DFT results

* wurtzite SiGe (space group P63mc): revPBE unit-cell volume 89.68 Å³, number of atoms in the cell 4
* AgSn₂Y (space group P4/mmm): HSE06 hybrid DFT unit-cell volume 94.06 Å³, number of atoms in the cell 4, volume per atom 23.51 Å³
* C₃Sr (space group R3̄m): r2SCAN+rVV10 unit-cell volume (hexagonal axes) 421.2 Å³, number of atoms in the cell 24
* HfZrSiN3 (space group I4mm): r2SCAN meta-GGA unit-cell volume (Z = 2) 129.0 Å³, volume per atom 10.75 Å³
* B₆HfZr₂ (space group P6/mmm): HSE12 unit-cell volume 90.35 Å³, number of atoms in the cell 9
* MgCuAs (space group P4/nmm): SevenNet-l3i5 (machine-learned potential) unit-cell volume (Z = 2) 100.8 Å³, volume per atom 16.80 Å³
* B₂C₂Dy (space group P4/mbm): DFT (PBEsol) unit-cell volume (Z = 2) 99.10 Å³
* C₁₀H₈I₂N₂O₂Pb (space group C2/c): r2SCAN+rVV10 unit-cell volume 1362 Å³, number of formula units Z 4
* ordered Cd₀.₇₅Hg₀.₂₅Te (space group R3m): r2SCAN meta-GGA unit-cell volume (hexagonal axes) 847.4 Å³, number of atoms in the cell 24
* Sm₂Te₃ (space group Pnma): r2SCAN+rVV10 unit-cell volume 628.0 Å³, number of formula units Z 4, volume per atom 31.40 Å³
* CdCl₃H₃S (space group Pm): r2SCAN+D3(BJ) unit-cell volume (8 atoms) 142.1 Å³
* S₂Sn (space group Pnnm): TM (remark: doubtful: it relaxed to a cell whose proportions differ from the given one's by over 8%) unit-cell volume 143.8 Å³, number of formula units Z 2
* CGePb₈ (space group R3m): r2SCAN meta-GGA unit-cell volume (hexagonal axes) 1050 Å³, number of atoms in the cell 30
* Mn₃P₄Y₂ (space group C2/m): r2SCAN+rVV10 unit-cell volume 2893 Å³, number of atoms in the cell 144, volume per atom 20.09 Å³
* Al₃Si (space group P6₃/mmc): DFT-LDA unit-cell volume (Z = 2) 122.7 Å³
* AlCo₃Ga₂ (space group P4/mmm): HSE06 hybrid DFT unit-cell volume (6 atoms) 67.91 Å³
* Ag₂CaSSiTe₃ (space group Cm): HSE06 hybrid DFT unit-cell volume (16 atoms) 479.6 Å³, volume per atom 29.98 Å³
* C₆Rb₅ (space group C222₁): r2SCAN+rVV10 unit-cell volume 1665 Å³, number of atoms in the cell 44, volume per atom 37.84 Å³
* Ag₃Al₂O₆Sc (space group C2/m): DFT (PBEsol) unit-cell volume (24 atoms) 282.1 Å³
* HfTiSi (space group P4/nmm): HSE06 hybrid DFT unit-cell volume 106.1 Å³, number of formula units Z 2, volume per atom 17.68 Å³
* Al₃InN₃P (space group Pm): DFT (PBEsol) unit-cell volume (8 atoms) 109.0 Å³
* B₂Ga₃P₅ (space group R3m): DFT (PBEsol) unit-cell volume (hexagonal axes, 30 atoms) 496.0 Å³
* LuAlSi2O7 (space group C2): MACE-MPA-0 (machine-learned potential) unit-cell volume 243.0 Å³, number of formula units Z 2
* AlBP₂ (space group P4̄m2): DFT (PBE) unit-cell volume (Z = 1) 64.05 Å³, volume per atom 16.01 Å³
* O₆Pb₂TiZr (space group Pmm2): SevenNet-0 (machine-learned potential) unit-cell volume (10 atoms) 145.0 Å³, volume per atom 14.50 Å³
* CNNb₂ (space group P4/mmm): DFT (PBEsol) unit-cell volume (4 atoms) 42.82 Å³
* Cl₉Cs₃Mn₂Sr (space group P3̄m1): r2SCAN+U+rVV10 unit-cell volume 435.3 Å³, number of formula units Z 1
* Li5ZrNAs2 (space group P4/mmm): TPSS unit-cell volume 138.6 Å³, number of formula units Z 1
* Cu₆NiSn (space group P6₃/mmc): r2SCAN meta-GGA unit-cell volume (16 atoms) 201.3 Å³
* S₄Tl₃V (space group I4̄3m): B3LYP unit-cell volume (Z = 2) 484.5 Å³, volume per atom 30.28 Å³
* CaO₆Sn₂Sr (space group Imm2): DFT (PBEsol) unit-cell volume 257.7 Å³, number of formula units Z 2
* AlF₅Fe (space group Immm): HSE06 hybrid DFT unit-cell volume 166.8 Å³, number of atoms in the cell 14